Au1 Y4 Zn3 (P4/mmm, tetragonal) was studied in DFT-r2SCAN, where its states at Fermi level with spin-orbit coupling equals 0.77 per eV per atom.